DFT results

[MACE-MPA-0+D3(BJ) (machine-learned potential)] Ca2HfO4 (space group I4/mmm), at 15 GPa: G_VRH = 84.68 GPa, isotropic Young's modulus in the Voigt–Reuss–Hill (VRH) scheme = 223.4 GPa, elastic modulus C11 = 414.6 GPa, elastic modulus C12 = 80.45 GPa, elastic modulus C13 = 122.3 GPa, elastic modulus C33 = 370.4 GPa
[MACE-MPA-0 (machine-learned potential)] HfNb5C3N3 (space group P3m1): G_VRH = 159.2 GPa, isotropic Young's modulus in the Voigt–Reuss–Hill (VRH) scheme = 410.9 GPa, elastic modulus C11 = 554.5 GPa, elastic modulus C12 = 207.7 GPa, elastic modulus C13 = 225.3 GPa, elastic modulus C33 = 521.5 GPa
[SevenNet-l3i5 (machine-learned potential)] NiPt3As8 (space group R-3): G_VRH = 46.15 GPa, isotropic Young's modulus in the Voigt–Reuss–Hill (VRH) scheme = 124.0 GPa, frequency of the highest optical mode at Γ in the computed cell = 234.5 cm^-1, mixing energy relative to PtAs2 and NiAs2 in the Pa-3 structure = 4.587 meV per atom, Poisson's ratio νH in the Hill approximation = 0.343, polycrystalline longitudinal elastic wave velocity vl = 4.505 km s⁻¹
[GGA-PBEsol] BaSr2Hf3O9 (space group P4/mmm): G_VRH = 102.7 GPa, isotropic Young's modulus in the Voigt–Reuss–Hill (VRH) scheme = 256.5 GPa, elastic modulus C11 = 356.6 GPa, elastic modulus C12 = 78.18 GPa, elastic modulus C13 = 76.74 GPa